Calculated properties

Compound & Symmetry & System & Functional & Result \\
\hline
Y$_{2}$InGe$_{2}$ & Cmmm & - & DFT-r2SCAN & width of the energy range where the principal components of Re ε differ in sign 0.00 eV; interband ε$_{2}$ averaged over 800–2500 nm 34 \\
WAl$_{4}$ & Cm & W 4f core level, reference: tungsten, in space group 229 & DFT-r2SCAN & binding energy E$_{B}$ (E$_{F}$ = 0) 30.20 eV; ΔBE -1.20 eV; core-level shift in the initial-state approximation -1.04 eV; final-state relaxation component of ΔBE -0.16 eV \\
ZnAgAl$_{2}$ & P4/mmm & - & PET-OMat-S (machine-learned potential) & lowest zone-center optical phonon frequency (negative if imaginary) 48.46 cm^-1 \\
K$_{5}$CmO$_{5}$ & C2/m & - & DFT-r2SCAN & energy separation to the next valence band of the same spin 0.29 eV \\
Ga2AlSb3 & I-4m2 & - & DFT-r2SCAN & ordinary refractive index 3.629; index of refraction for c-polarized light 3.622 \\
ScRhGa$_{2}$ & Cmcm & - & DFT-r2SCAN & 3d-projected local density of states at the Fermi level per eV per scandium atom 0.85; 4d-projected local density of states at the Fermi level per eV per rhodium atom 0.49; 4s-projected local density of states at the Fermi level per eV per gallium atom 0.037; 4p-projected local density of states at the Fermi level per eV per gallium atom 0.38 \\
BaAl$_{2}$ & P6/mmm & - & DFT-r2SCAN & Drude plasma energy ħΩ_p 2.72 eV; rms electron group velocity at E$_{F}$ 3.86 ×10⁵ m/s; product of resistivity and mean free path 29.0 ×10⁻¹⁶ Ω m²; smallest principal plasma frequency 1.54 eV; ħω_p (max) 3.14 eV; figure of merit ρλ along the optimal transport axis 22.1 ×10⁻¹⁶ Ω m² \\
La3Ni2Sn4 & C2/m & - & DFT-r2SCAN & first-neighbor distance r(Ni–Sn) 2.59 Å; first-neighbor distance r(La–Ni) 2.97 Å; first-neighbor distance r(La–Sn) 3.30 Å \\
BaNi(PO$_{4}$)$_{2}$ & C2/m & - & r2SCAN+U shifted to the HSE06 gap & computed absorption onset energy minus bandgap 0.43 eV; direct optical absorption onset E$_{onset}$ at 10 μm⁻¹ 2.69 eV; direct optical absorption coefficient α at λ = 589 nm 0.00 per μm; theoretical maximum power conversion efficiency of a 0.5 μm thick solar cell from direct absorption 9.8 % \\
Mg$_{3}$Ca & Fm$\bar{3}$m & with the lattice vectors of Mg$_{3}$La & DFT-PBEsol & electron-phonon mass enhancement parameter λ 0.308; electronic mean free path ℓ at 300 K 11.04 nm \\
RbBeF$_{3}$ & P2$_{1}$2$_{1}$2$_{1}$ & - & DFT-r2SCAN & energy above the ground-state hull 0.0 meV/atom; atomization energy per atom 4.82 eV atom⁻¹; ρ 3.11 g/cm^3 \\
CsAmCl$_{3}$ & P4/mbm & - & r2SCAN+rVV10 & energy above the ground-state hull 24 meV/atom; atomization energy per atom 3.93 eV atom⁻¹; ρ 4.71 g/cm^3; heat of formation with spin-orbit effects included -2.420 eV atom⁻¹ \\